| formula | space group | functional | result |
|---|---|---|---|
| La2(CN2)3 | C2/m, no. 12 | r2SCAN shifted to the HSE06 gap | refractive index for 589 nm light polarised parallel to the b-axis 1.81; index of refraction at 3° to the a-axis for a wavelength of 589 nm 1.85; RI at 589 nm (close to the ab-plane normal) 2.61 |
| CsKNbSeS2 | P-1, no. 2 | r2SCAN+rVV10 shifted to the HSE06 gap | index of refraction at 3° to the a-axis for a wavelength of 589 nm 2.16; index of refraction at 42° to the b-axis for a wavelength of 589 nm 2.34; refractive index at 589 nm at 39° to the c axis 2.46 |
| Ce2CdZnAs2O2 | P-4m2 | r2SCAN shifted to the HSE06 gap | n(E ⊥ c) at 589 nm 3.47; refractive index nc at 589 nm 3.44 |
| SmSF | P4/nmm | r2SCAN shifted to the HSE06 gap | n(E ⊥ c) at 589 nm 2.50; refractive index nc at 589 nm 2.27 |
| LiTlAl2Br8 | P-3, no. 147 | r2SCAN shifted to the HSE06 gap with spin–orbit coupling | n(E ⊥ c) at 589 nm 1.92; refractive index nc at 589 nm 1.91 |
| K4BeO3 | P-1 | r2SCAN shifted to the HSE06 gap | index of refraction at 49° to the b-axis for a wavelength of 589 nm 1.66; refractive index at 589 nm at 39° to the c axis 1.67; index of refraction at 22° to the a-axis for a wavelength of 589 nm 1.68 |
| K3AmSb2O6 | P-3m1 | r2SCAN shifted to the HSE06 gap | n(E ⊥ c) at 589 nm 1.92; refractive index nc at 589 nm 1.83 |
| In2GaI8 | C2/m, no. 12 | r2SCAN+rVV10 shifted to the HSE06 gap | refractive index for 589 nm light polarised parallel to the b-axis 2.37; refractive index at 589 nm at 27° to the c axis 2.45; index of refraction at 26° to the a-axis for a wavelength of 589 nm 2.84 |